Computed values

Task: estimate the r2SCAN+rVV10 result for the dilute limit of Ir doping in rhombohedral Bi (remark: it replaces Bi).
Answer: heat of solution from its element 1.70 eV, heat of solution at saturation 1.90 eV and change of volume -32.3 Å³ per solute atom